Q: What does r²SCAN give for Bi2Se3O9 (#14)?
A: The electron density-of-states effective mass is 4.5 m_e, the effective conduction band density of states (300 K) is 2.4e+20 cm⁻³, the energy separation between the two lowest conduction bands is 0.00 eV, the mh* is 12 m_e, the hole DOS mass mdh is 8.7 m_e and the effective valence band density of states (300 K) is 6.5e+20 cm⁻³.